Computed values

r2SCAN+rVV10 run on tetragonal ordered W0.5Mo0.5Si2 (P4/mmm, No. 123) finished: volume of the conventional unit cell (6 atoms) = 79.98 Å³
AM05 run on tetragonal InIrLi2 (I4/mmm, No. 139) finished: volume of the conventional unit cell = 119.8 Å³, number of formula units Z = 2, volume per atom = 14.98 Å³
rev-vdW-DF2 run on monoclinic PbH4 (C2/c, No. 15) finished: volume of the conventional unit cell = 315.1 Å³, number of atoms in the cell = 20
r²SCAN run on orthorhombic NH4CsF2 (Pnma, No. 62) finished: volume of the conventional unit cell = 405.4 Å³, number of atoms in the cell = 32, volume per atom = 12.67 Å³
LAK run on tetragonal ZnNbPt2 (P4/mmm, No. 123) finished: volume of the conventional unit cell (Z = 1) = 63.55 Å³
r2SCAN+U run on CsLiCu2Si4O12 (C2/m) finished: volume of the conventional unit cell = 508.0 Å³, number of formula units Z = 2
r²SCAN run on orthorhombic Ti3GeO8 (C222, No. 21) finished: volume of the conventional unit cell (24 atoms) = 268.8 Å³
r²SCAN run on orthorhombic Ho3Mg3PdIn2H (Amm2, No. 38) finished: volume of the conventional unit cell (Z = 2) = 427.2 Å³, volume per atom = 21.36 Å³
SevenNet-l3i5 (machine-learned potential) run on SnGaBr5 (Immm) finished: volume of the conventional unit cell = 494.3 Å³, number of atoms in the cell = 14
PET-OMat-S (machine-learned potential) run on trigonal CaYZn2Ge2 (P-3m1, No. 164) finished: volume of the conventional unit cell (Z = 1) = 128.5 Å³, volume per atom = 21.41 Å³
r²SCAN run on monoclinic InAl2GaN3As (Pm, No. 6) finished: volume of the conventional unit cell = 114.3 Å³, number of atoms in the cell = 8
Stillinger-Weber (force field) run on rhombohedral Zn6S4TeSe (R3, No. 146) finished: volume of the conventional unit cell (hexagonal axes, 36 atoms) = 788.3 Å³
HSE06+D3(BJ) run on orthorhombic InGaTe3 (Cmc21, No. 36) finished: volume of the conventional unit cell (Z = 4) = 605.3 Å³
PBEsol run on Hf4C3N (Cmmm) finished: volume of the conventional unit cell (16 atoms) = 192.0 Å³
r2SCAN+rVV10 run on orthorhombic ordered MgTe0.75S0.25 (Pmm2, No. 25) finished: volume of the conventional unit cell = 242.2 Å³, number of atoms in the cell = 8
r²SCAN run on hexagonal Ni2Cu3Al3 (P-62m, No. 189) finished: volume of the conventional unit cell = 98.49 Å³, number of formula units Z = 1
PET-MAD-S 1.6 (machine-learned potential) run on tetragonal Th2Ge (I4/mcm, No. 140) finished: volume of the conventional unit cell = 324.2 Å³, number of atoms in the cell = 12
r2SCAN+U run on orthorhombic Al2VO4 (Imma, No. 74) finished: volume of the conventional unit cell (28 atoms) = 269.1 Å³, volume per atom = 9.610 Å³
MACE-MPA-0 (machine-learned potential) run on hexagonal close-packed Pd finished: volume of the conventional unit cell = 31.23 Å³, number of atoms in the cell = 2
r²SCAN run on tetragonal ordered Hf0.5Ti0.5O2 (I41/amd, No. 141) finished: volume of the conventional unit cell = 291.4 Å³, number of atoms in the cell = 24
rVV10 run on orthorhombic Cu2Te (Cmcm, No. 63) finished: volume of the conventional unit cell (12 atoms) = 243.2 Å³
MACE-MPA-0 (machine-learned potential) run on monoclinic TiPtRu2Si4 (Pm, No. 6) finished: volume of the conventional unit cell = 115.9 Å³, number of formula units Z = 1
PBEsol run on monoclinic InGa2Al3P6 (Cm, No. 8) finished: volume of the conventional unit cell (Z = 2) = 506.3 Å³
LDA run on trigonal CdZnO2 (P3m1, No. 156) finished: volume of the conventional unit cell = 53.68 Å³, number of formula units Z = 1
r2SCAN+rVV10 run on Ni2Mn2Th5N9 (Immm) finished: volume of the conventional unit cell = 478.8 Å³, number of formula units Z = 2
PET-OMat-S (machine-learned potential) run on Ag2HfSeTe2 (Cmc21) finished: volume of the conventional unit cell (Z = 4) = 631.4 Å³
r²SCAN run on CuAu-type NaBi finished: volume of the conventional unit cell = 56.72 Å³, number of atoms in the cell = 2
r²SCAN run on hexagonal GeO2 (P63/mmc, No. 194) finished: volume of the conventional unit cell (Z = 4) = 249.2 Å³
r²SCAN run on rhombohedral Pd3B2 (R-3c, No. 167) finished: volume of the conventional unit cell (hexagonal axes, 30 atoms) = 357.3 Å³
LDA run on trigonal GeSb4S7 (P-3m1, No. 164) finished: volume of the conventional unit cell (Z = 1) = 263.8 Å³
rSCAN run on rock-salt KH finished: volume of the conventional unit cell (Z = 4) = 176.2 Å³, volume per atom = 22.02 Å³
PET-MAD-S 1.6 (machine-learned potential) run on baddeleyite-type TiO2 finished: volume of the conventional unit cell = 117.9 Å³, number of atoms in the cell = 12